r2SCAN run on ReF4 [P-1] (remark: the magnetic order is undecided) finished: net spin moment = 0.00 μB/atom
r2SCAN run on demicheleite-(I) (BiSI) finished: theoretical density = 6.22 g cm⁻³, E_hull (compound itself excluded from the hull) = -11 meV/atom, crystal binding energy relative to isolated atoms = 2.65 eV per atom [observed: density 6.87 g/cm³ (298 K, X-ray)]